Simulation summary

BeAs (P2$_{1}$/m) (temperature: 300) was studied in Boltzmann equation in r²SCAN, where its Tr(κ$_{L}$)/3 at 300 K from DFT (r2SCAN) and the Boltzmann transport equation equals 21.67 W/(m·K).
Within Boltzmann equation in r²SCAN, Ba2DySbO6 (Fm-3m) (temperature: 300) is found to have a Tr(κ$_{L}$)/3 at 300 K from DFT (r2SCAN) and the Boltzmann transport equation of 2.59 W/(m·K), a lattice thermal conductivity along the least conductive direction at 300 K (BTE, r2SCAN) of 2.59 W/(m·K), a lattice thermal conductivity anisotropy ratio κ$_{max}$/κ$_{min}$ at 300 K (BTE, r2SCAN) of 1.00, an average phonon linewidth-to-frequency ratio at 300 K from the Boltzmann transport equation with r2SCAN of 4.5 % and a fraction of the phonon thermal conductivity carried by interband tunneling at 300 K (r2SCAN BTE) of 13 %.
Within Boltzmann equation in r²SCAN+rVV10, SnRb$_{2}$TeO$_{6}$ (P$\bar{3}$1c) (temperature: 300) is found to have a Tr(κ$_{L}$)/3 at 300 K from DFT (r2SCAN) and the Boltzmann transport equation of 2.95 W/(m·K).
praseodymium oxyselenide (P$\bar{3}$m1) (temperature: 300) was studied in Boltzmann equation in r²SCAN, where its Tr(κ$_{L}$)/3 at 300 K from DFT (r2SCAN) and the Boltzmann transport equation equals 13.25 W/(m·K), its lowest directional κ$_{L}$ at 300 K (r2SCAN) equals 10.14 W/(m·K), its κ$_{L}$,max/κ$_{L}$,min (r2SCAN, 300 K) equals 1.5, its mode-averaged phonon linewidth normalized by frequency at 300 K with the r2SCAN meta-GGA equals 1.3 % and its fraction of the phonon thermal conductivity carried by interband tunneling at 300 K (r2SCAN BTE) equals 1 %.
Within Boltzmann equation in r²SCAN+rVV10, SnK$_{2}$As$_{2}$ (Ibam) (temperature: 300) is found to have a Tr(κ$_{L}$)/3 at 300 K from DFT (r2SCAN) and the Boltzmann transport equation of 0.83 W/(m·K), a lattice thermal conductivity along the least conductive direction at 300 K (BTE, r2SCAN) of 0.58 W/(m·K) and a lattice thermal conductivity anisotropy ratio κ$_{max}$/κ$_{min}$ at 300 K (BTE, r2SCAN) of 2.00.
GaHgLiF$_{6}$ (P$\bar{3}$1c) (temperature: 300) was studied in Boltzmann equation in r²SCAN, where its Tr(κ$_{L}$)/3 at 300 K from DFT (r2SCAN) and the Boltzmann transport equation equals 2.54 W/(m·K).
RaB$_{2}$S$_{4}$ (I4) (temperature: 300) was studied in Boltzmann equation in r²SCAN+rVV10, where its Tr(κ$_{L}$)/3 at 300 K from DFT (r2SCAN) and the Boltzmann transport equation equals 6.50 W/(m·K).
Within Boltzmann equation in r²SCAN+rVV10, ZrIBr (P21/m) (temperature: 300) is found to have a Tr(κ$_{L}$)/3 at 300 K from DFT (r2SCAN) and the Boltzmann transport equation of 5.00 W/(m·K).
Within Boltzmann equation in r²SCAN, IrRbS$_{2}$ (R$\bar{3}$m) (temperature: 300) is found to have a Tr(κ$_{L}$)/3 at 300 K from DFT (r2SCAN) and the Boltzmann transport equation of 10.78 W/(m·K).
BaCaBe4As4 (P-3m1) (temperature: 300, grain: 50) was studied in Boltzmann equation in r²SCAN+rVV10, where its Tr(κ$_{L}$)/3 at 300 K from DFT (r2SCAN) and the Boltzmann transport equation equals 10.11 W/(m·K), its lattice thermal conductivity along the least conductive direction at 300 K (BTE, r2SCAN) equals 3.79 W/(m·K), its lattice thermal conductivity anisotropy ratio κ$_{max}$/κ$_{min}$ at 300 K (BTE, r2SCAN) equals 3.50, its average phonon linewidth-to-frequency ratio at 300 K from the Boltzmann transport equation with r2SCAN equals 0.9 %, its fraction of the phonon thermal conductivity carried by interband tunneling at 300 K (r2SCAN BTE) equals 2 % and its κ$_{ph}$ at T = 300 K including boundary scattering in 50 nm grains (r2SCAN with a dispersion correction) equals 5.9 W/(m·K).